Calculated properties

K2TeO3 [P-3], Nd on Te's site by r2SCAN with HSE06 band edges (remark: further charges may be stable) => number of unpaired spins in the +1 charge state (4f electrons not counted) 0.00, number of unpaired spins in the 0 charge state (4f electrons not counted) 1, number of unpaired spins in the -1 charge state (4f electrons not counted) 0.00
SnCuLa3Se7 [P6_3, No. 173], point defect Er_La by r2SCAN+rVV10 with HSE06 band edges (remark: further charges may be stable) => number of unpaired spins in the +1 charge state (4f electrons not counted) 1, number of unpaired spins in the 0 charge state (4f electrons not counted) 0.00, number of unpaired spins in the -4 charge state (4f electrons not counted) 0.00
CuInSiS4 [I-4], Tm on In's site by r2SCAN with HSE06 band edges => number of unpaired spins in the +1 charge state (4f electrons not counted) 1, number of unpaired spins in the 0 charge state (4f electrons not counted) 0.00, number of unpaired spins in the -2 charge state (4f electrons not counted) 0.00
SnBeAg2Se4 [I-4], Nd at the Ag position, 2c (0, 0.5, 0.25) by r2SCAN+rVV10 with HSE06 band edges (remark: further charges may be stable) => number of unpaired spins in the +2 charge state (4f electrons not counted) 0.00, number of unpaired spins in the +1 charge state (4f electrons not counted) 1, number of unpaired spins in the 0 charge state (4f electrons not counted) 0.00